First-principles data

Calculations on Li2MgS2 (P42/mcm, tetragonal) with DFT (r2SCAN) yield a unit cell volume of 203.4 Å³, a number of formula units Z of 2 and a volume per atom of 20.34 Å³.
Calculations on YP2 (P6/mmm, hexagonal) with rSCAN yield a unit cell volume of 55.69 Å³ and a number of atoms in the cell of 3.
Calculations on Fe5In (Cmmm, orthorhombic) with DFT (r2SCAN) yield a unit cell volume of 159.4 Å³, a number of atoms in the cell of 12 and a volume per atom of 13.28 Å³.
With hybrid DFT (HSE06), we obtain for Zn3In2S6 (P3m1) a unit cell volume of 239.5 Å³ and a number of atoms in the cell of 11.
With hybrid DFT (HSE06), we obtain for KTlH2I4 (I422, tetragonal) a unit cell volume of 567.5 Å³ and a number of atoms in the cell of 16.
Calculations on Au4Mg3In5 (P-43m, cubic) with DFT-PBEsol yield a unit cell volume (12 atoms) of 268.1 Å³.
With DFT (r2SCAN), we obtain for CaLa3Te4 (Pm-3m, cubic) a unit cell volume of 271.0 Å³, a number of atoms in the cell of 8 and a volume per atom of 33.87 Å³.
With PBE+D3(BJ), we obtain for InGaS2 (P-6m2, hexagonal) a unit cell volume of 190.2 Å³ and a number of formula units Z of 2.
Calculations on Mg2PbSnTe4 (Pmm2) with MACE-MPA-0 (machine-learned potential) yield a unit cell volume of 245.0 Å³ and a number of formula units Z of 1.
Calculations on Mn2VAl (Fm-3m, cubic) with DFT (r2SCAN) yield a unit cell volume (Z = 4) of 221.9 Å³.
Calculations on Cd2HgO3 (Cc, monoclinic) with rev-vdW-DF2 yield a unit cell volume of 342.3 Å³ and a number of formula units Z of 4.
With hybrid DFT (HSE06), we obtain for Th2GeO6 (Ccce) a unit cell volume (36 atoms) of 476.6 Å³.
Calculations on monoclinic GAB (C2, monoclinic) with DFT (r2SCAN) yield a unit cell volume (Z = 6) of 1088 Å³.
Calculations on chromium monoboride (Pnma, orthorhombic) with hybrid DFT (HSE06) yield a unit cell volume (8 atoms) of 64.63 Å³ and a volume per atom of 8.078 Å³.
Calculations on Hf3VN4 (Pmmm, orthorhombic) with BLYP (remark: doubtful) yield a unit cell volume of 91.97 Å³ and a number of atoms in the cell of 8.
Calculations on Zr2ZnN (C2/m, monoclinic) with DFT (LDA) yield a unit cell volume (8 atoms) of 122.7 Å³ and a volume per atom of 15.33 Å³.